DFT results

With r2SCAN+rVV10, we obtain for Fd-3m Fe3O4(100) on Pa-3 RuS2(100) a minimum interfacial distance of 2.39 Å and a potential step due to the interface dipole of -0.99 eV.